Calculated properties

r2SCAN+U predicts that NiGeO3 (space group R-3) (temperature: 300) (remark: without scattering by spins) has a r2SCAN+U Boltzmann-transport lattice thermal conductivity κ_l along the highest-κ direction at 300 K of 18.89 W m-1 K-1, a directionally averaged isotopically pure lattice thermal conductivity κ_lat at 300 K from the Boltzmann transport equation with r²SCAN+U of 18.52 W m-1 K-1, a lattice thermal conductivity along the a axis at 300 K from the Boltzmann transport equation with r2SCAN+U of 18.89 W m-1 K-1, a r2SCAN+U phonon thermal conductivity in the b direction at 300 K from the Boltzmann transport equation of 18.89 W m-1 K-1 and a lattice thermal conductivity along the c axis at 300 K (BTE, r2SCAN+U) of 16.48 W m-1 K-1.